* orthorhombic B₂AsP (Pna2₁, No. 33): DFT-r2SCAN unit cell volume (Z = 4) 201.9 Å³
* monoclinic barium orthotellurate (P2₁/c, No. 14): DFT-r2SCAN unit cell volume 661.6 Å³, number of atoms in the cell 40
* MgHg2F6 (P-31m): CHGNet 0.3.0 (machine-learned potential) unit cell volume 133.1 Å³, number of formula units Z 1
* β-disodium disulfide: DFT-PBEsol unit cell volume 172.8 Å³, number of atoms in the cell 8, volume per atom 21.60 Å³
* orthorhombic SnHfSe₃ (Pnma, No. 62): DFT-r2SCAN unit cell volume (Z = 4) 562.6 Å³
* hexagonal barium metatitanate (P6₃/mmc, No. 194): DFT-r2SCAN unit cell volume (Z = 4) 271.8 Å³
* LiTiCoH6 (F-43m): DFT-r2SCAN unit cell volume (36 atoms) 239.4 Å³
* rhombohedral GaIn₆Sb₇ (R3, No. 146): DFT-r2SCAN unit cell volume (hexagonal axes) 1438 Å³, number of atoms in the cell 42
* Heusler MnRu₂Ge: DFT-PBEsol unit cell volume (Z = 4) 208.3 Å³
* tetragonal Pt₂NdSi₂ (I4/mmm, No. 139): MACE-MPA-0 (machine-learned potential) unit cell volume (10 atoms) 179.1 Å³
* apatite pentacalcium fluoride triphosphate: r2SCAN+rVV10 unit cell volume (42 atoms) 514.9 Å³, volume per atom 12.26 Å³
* cubic BiNa₃O₃ (I-43m, No. 217): DFT-r2SCAN unit cell volume 886.5 Å³, number of atoms in the cell 56